DFT results

Crystal	Symmetry	Functional	Result
Ac2Ga2S	R-3m, no. 166	r²SCAN+rVV10	mean interband ε2 from 800 to 2500 nm 14
WMo	Fd-3m, no. 227	r²SCAN	bulk modulus 297 GPa